C10H18O4Sn2 (P-1) by r²SCAN+rVV10 -> 11 component of the elastic stiffness tensor in Voigt notation 20.5 GPa, 12 component of the elastic stiffness tensor in Voigt notation 7.5 GPa, 13 component of the elastic stiffness tensor in Voigt notation 11.0 GPa, 22 component of the elastic stiffness tensor in Voigt notation 31.7 GPa, 23 component of the elastic stiffness tensor in Voigt notation 12.6 GPa, 33 component of the elastic stiffness tensor in Voigt notation 19.3 GPa
intermetallic Zr2RhCu (P21/m, monoclinic) by r²SCAN -> 46 component of the elastic stiffness tensor in Voigt notation 0.1 GPa
Ho2HgO4 (C2/m) by r²SCAN -> 44 component of the elastic stiffness tensor in Voigt notation 37.6 GPa, 55 component of the elastic stiffness tensor in Voigt notation 59.4 GPa, 66 component of the elastic stiffness tensor in Voigt notation 68.2 GPa, 15 component of the elastic stiffness tensor in Voigt notation -36.1 GPa, 25 component of the elastic stiffness tensor in Voigt notation -26.3 GPa, 35 component of the elastic stiffness tensor in Voigt notation -2.4 GPa
NbPS (Immm, orthorhombic) by r²SCAN -> 44 component of the elastic stiffness tensor in Voigt notation 69.3 GPa, 55 component of the elastic stiffness tensor in Voigt notation 108 GPa, 66 component of the elastic stiffness tensor in Voigt notation 83.9 GPa
β-sodium titanium pyrophosphate by r²SCAN+U -> 11 component of the elastic stiffness tensor in Voigt notation 90.1 GPa, 12 component of the elastic stiffness tensor in Voigt notation 36.7 GPa, 13 component of the elastic stiffness tensor in Voigt notation 46.8 GPa, 22 component of the elastic stiffness tensor in Voigt notation 122 GPa, 23 component of the elastic stiffness tensor in Voigt notation 46.8 GPa, 33 component of the elastic stiffness tensor in Voigt notation 140 GPa
C6H6ClO2PSn (P-1, triclinic) by r²SCAN+rVV10 -> 45 component of the elastic stiffness tensor in Voigt notation -1.0 GPa, 46 component of the elastic stiffness tensor in Voigt notation 0.3 GPa, 56 component of the elastic stiffness tensor in Voigt notation 0.7 GPa
monoclinic samarium oxymolybdate by r²SCAN -> 44 component of the elastic stiffness tensor in Voigt notation 53.4 GPa, 55 component of the elastic stiffness tensor in Voigt notation 65.0 GPa, 66 component of the elastic stiffness tensor in Voigt notation 39.2 GPa, 15 component of the elastic stiffness tensor in Voigt notation 15.1 GPa, 25 component of the elastic stiffness tensor in Voigt notation 5.7 GPa, 35 component of the elastic stiffness tensor in Voigt notation 10.6 GPa
vanadium boride (V2B3) (Cmcm, orthorhombic) by r²SCAN -> 11 component of the elastic stiffness tensor in Voigt notation 521 GPa, 12 component of the elastic stiffness tensor in Voigt notation 135 GPa, 13 component of the elastic stiffness tensor in Voigt notation 142 GPa, 22 component of the elastic stiffness tensor in Voigt notation 690 GPa, 23 component of the elastic stiffness tensor in Voigt notation 109 GPa, 33 component of the elastic stiffness tensor in Voigt notation 678 GPa
barium silver chromium sulfide (BaAg2CrS4) (I222, orthorhombic) by r²SCAN -> 44 component of the elastic stiffness tensor in Voigt notation 13.4 GPa, 55 component of the elastic stiffness tensor in Voigt notation 13.5 GPa, 66 component of the elastic stiffness tensor in Voigt notation 21.1 GPa
Li3Zr4F19 (P-1) by r²SCAN -> 45 component of the elastic stiffness tensor in Voigt notation 0.4 GPa, 46 component of the elastic stiffness tensor in Voigt notation -8.9 GPa, 56 component of the elastic stiffness tensor in Voigt notation -8.9 GPa
intermetallic Pt2Ga2Al (P-3m1, trigonal) by r²SCAN -> 11 component of the elastic stiffness tensor in Voigt notation 232 GPa, 12 component of the elastic stiffness tensor in Voigt notation 113 GPa, 13 component of the elastic stiffness tensor in Voigt notation 119 GPa, 33 component of the elastic stiffness tensor in Voigt notation 302 GPa, 44 component of the elastic stiffness tensor in Voigt notation 53.8 GPa, 14 component of the elastic stiffness tensor in Voigt notation -5.5 GPa
PtS2 (Pbca) by r²SCAN+rVV10 -> 11 component of the elastic stiffness tensor in Voigt notation 221 GPa, 12 component of the elastic stiffness tensor in Voigt notation 21.2 GPa, 13 component of the elastic stiffness tensor in Voigt notation 23.3 GPa, 22 component of the elastic stiffness tensor in Voigt notation 279 GPa, 23 component of the elastic stiffness tensor in Voigt notation 17.8 GPa, 33 component of the elastic stiffness tensor in Voigt notation 34.7 GPa